ScHf2NbN4 [P2/m] was studied in DFT-r2SCAN, where its Hf–N nearest-neighbor distance equals 2.21 Å, its Sc–N nearest-neighbor distance equals 2.24 Å and its Nb–N nearest-neighbor distance equals 2.27 Å.

Ca4MgAu [C2/c] was studied in DFT-r2SCAN, where its Ca–Au nearest-neighbor distance equals 3.03 Å and its Ca–Mg nearest-neighbor distance equals 3.43 Å.

Within DFT-r2SCAN, SrMgAgAl2 [Imm2] is found to have an Ag–Al nearest-neighbor distance of 2.62 Å, a NN Al–Al separation of 2.72 Å, a Mg–Ag nearest-neighbor distance of 2.72 Å and a Sr–Al nearest-neighbor distance of 3.43 Å.

Within DFT-r2SCAN, Pd8Pt2In [C2/m] is found to have a NN Pd–Pd separation of 2.76 Å, a Pd–Pt nearest-neighbor distance of 2.76 Å and a Pd–In nearest-neighbor distance of 2.78 Å.

Within r2SCAN+U+rVV10, CuMn2Cl6 [C2/m] is found to have a Cu–Cl nearest-neighbor distance of 2.25 Å and a Mn–Cl nearest-neighbor distance of 2.46 Å.

Within r2SCAN+rVV10, NiSeCl [Pmmn] is found to have a Ni–Cl nearest-neighbor distance of 2.26 Å and a Ni–Se nearest-neighbor distance of 2.33 Å.

Within r2SCAN+U+rVV10, Tl2PbMnCl8 [P2/m] is found to have a Mn–Cl nearest-neighbor distance of 2.50 Å, a Tl–Cl nearest-neighbor distance of 2.82 Å and a Pb–Cl nearest-neighbor distance of 2.86 Å.

Within DFT-r2SCAN, Ti2W2Rh [I4/mmm] is found to have a NN W–W separation of 2.68 Å and a Ti–Rh nearest-neighbor distance of 2.70 Å.